[r2SCAN meta-GGA] IrHf3 in I-42m, species: O2: energy released on O2 uptake = 11.98 eV per molecule, first-step gravimetric O2 capacity = 0.4 %